Simulation summary

O₃Rb₂Sn₂ (R3̄m) | r²SCAN+rVV10 | magnetic moment: 0.00 μB/formula unit
O₃₂VW₇Zn₁₆ (C2) | r²SCAN+U | magnetic moment: 0.00 μB/formula unit
Sb₃Y₄ (R3̄m) | DFT (LDA) | magnetic moment per formula unit: 0.00 μB
Li3Cr2MnO6 (P-1) | DFT-r2SCAN | magnetic moment: 0.00 μB/formula unit
Mn₂NiO₆W (R3) | DFT-PBE | total magnetic moment: 0.00 μB per formula unit
BCo₃Sr (Imma) | PBEsol+SOC (remark: another spin order may be lower) | net magnetic moment: 3.42 μB per formula unit
F₆Fe₂K (P3̄1c) | r²SCAN+U (remark: the magnetic order is undecided) | net magnetic moment: 0.00 μB per formula unit
Cu₂LaO₈Sr₃ (Amm2) | DFT-r2SCAN | total magnetization: 0.00 μB per formula unit
AlRuSc₂ (Fm3̄m) | DFT-PBE | total magnetic moment: 0.00 μB/formula unit
LiO₈V₄ (I4̄m2) | r²SCAN+U (remark: the magnetic order is undecided) | magnetic moment: 0.00 μB/formula unit
NbPt₃Si (P4/nmm) | DFT-r2SCAN | net moment: 0.00 μB/formula unit
Y2ZrC2Cl2 (R-3m) | DFT-PBE | total magnetization: 0.00 μB per formula unit
CoCuNi (P4/nmm) | PBEsol+SOC | total magnetic moment: 2.12 μB/formula unit
trivanadium pentoxide (P2/c) | DFT-HSE06 | magnetic moment: 3.00 μB per formula unit
Nb₃Pd₂S₄Se₂ (R3m) | DFT-r2SCAN | magnetic moment: 0.20 μB per formula unit
Br₆Cl₂MnPb₃ (C2/m) | r²SCAN+U+rVV10 | net moment: 0.00 μB/formula unit
BaCa₃Mg₈N₈ (P3̄m1) | DFT-r2SCAN | magnetic moment: 0.00 μB per formula unit
CMgSc₃ (Pm3̄m) | DFT-r2SCAN | magnetic moment: 0.97 μB per formula unit
chromium(III) sulfide (R3̄m) | r²SCAN+rVV10 | total spin moment: 0.00 μB per formula unit
Ir₈MnRe (P4/m) | DFT-r2SCAN (remark: another spin order may be lower) | total magnetic moment: 3.44 μB per formula unit
SbTe₃ (R3̄m) | rev-vdW-DF2 | magnetic moment: 0.00 μB per formula unit
INbSe (F4̄3m) | optB86b-vdW (remark: the magnetic order is undecided) | total magnetic moment: 0.50 μB per formula unit
Be₃CoFe₈O₁₆ (P4̄m2) | DFT-r2SCAN (remark: another spin order may be lower) | net magnetic moment: 36.79 μB per formula unit
CuSe₂Zn (I4̄2d) | DFT-r2SCAN | magnetic moment per formula unit: 0.00 μB
Fe₃Mn₂Ni₆Pd (Pmm2) | HSE12s (remark: doubtful: the cell isn't fully relaxed; another spin order may be lower) | net moment: 24.85 μB/formula unit
Fe₄O₇SrY (C2) | DFT-r2SCAN | total spin moment: 0.00 μB/formula unit
Rh₄Sb₁₂Sn (Im3̄) | DFT-r2SCAN | magnetic moment: 0.00 μB per formula unit
CdLiRbTe₂ (I4̄m2) | r²SCAN+rVV10 | total magnetic moment per formula unit: 0.00 μB
B20 chromium monogermanide (P2₁3) | DFT-PBEsol (remark: other calculations of this phase find no net moment) | total spin moment: 0.75 μB/formula unit
Ba2VCrO6 (P4/mmm) | DFT-PBEsol (remark: another spin order may be lower) | magnetic moment: 2.03 μB/formula unit
CuRbS₃Te (P2₁3) | r²SCAN+rVV10 | total magnetic moment per formula unit: 0.00 μB
mullite-type Al₅BO₉ | r²SCAN+rVV10 | total magnetization: 0.00 μB per formula unit